First-principles data

Nb5Se4 (100) (I4/m) grown on PbSe (110) (Fm-3m); r²SCAN+rVV10 (remark: this method failed a lab check: work of separation); work of separation: 0.51 J m⁻²
Pb (111) coating on baddeleyite-type ZrO2 (−111); r²SCAN+rVV10 (remark: this method failed a lab check: a work of adhesion's change between two substrates); work of separation: 0.47 J m⁻²; Wad (capped at 2γ_metal): 0.47 J m⁻²; contact angle: 90 °
P63/mmc Tm(0001) on Fd-3m ScNi2(111); r²SCAN+rVV10; work of separation: 3.90 J m⁻²; shortest interatomic distance across the interface: 2.42 Å; work function of the film minus that of the substrate: -1.49 eV
Cu(111) on LaInO3(001) (orthorhombic perovskite structure); r²SCAN+rVV10 (remark: this method failed a lab check: a work of adhesion's change between two substrates); work of separation: 1.41 J m⁻²; Wad (capped at 2γ_metal): 1.41 J m⁻²; contact angle: 104 °
ZrO2 (101) (P42/nmc) grown on TaBO4 (100) (I41/amd); r²SCAN+rVV10; work of separation: 1.74 J m⁻²; shortest interatomic distance across the interface: 1.89 Å; interface dipole (ID): -1.17 eV
PdAs2 (100) (Pa-3) grown on InGaAs2 (100) (P-4m2) [zincblende (110)]; r²SCAN+rVV10 (remark: this method failed a lab check: work of separation); work of separation: 1.14 J m⁻²
TiAl (110) (P4/mmm) grown on ZnIn2Se4 (100) (I-4); r²SCAN+rVV10 (remark: this method failed a lab check: work of separation); work of separation: 1.50 J m⁻²
P63/mmc Ti2GaN(0001) on Fm-3m Ag(111); r²SCAN+rVV10; work of separation: 3.70 J m⁻²; shortest interatomic distance across the interface: 2.87 Å; work function of the film minus that of the substrate: 0.441 eV
GdScO3 (100) (Pnma) grown on Bi2S3 (100) (Pnma); r²SCAN+rVV10; work of separation: 0.68 J m⁻²; shortest interatomic distance across the interface: 2.38 Å; interface dipole (ID): -0.50 eV
Cu (111) (Fm-3m) grown on GeSe (100) (Pnma); r²SCAN+rVV10 (remark: this method failed a lab check: work of separation); work of separation: 1.24 J m⁻²
SnO2 (100) (P42/mnm) grown on LaAlO3 (110) (Pm-3m); r²SCAN+rVV10; work of separation: 2.12 J m⁻²; shortest interatomic distance across the interface: 1.83 Å; interface dipole (ID): 1.64 eV
YCu5 (10-10) (P6/mmm) grown on NbN (100) (Fm-3m); r²SCAN+rVV10; work of separation: 2.38 J m⁻²; shortest interatomic distance across the interface: 2.02 Å; work function of the film minus that of the substrate: 0.367 eV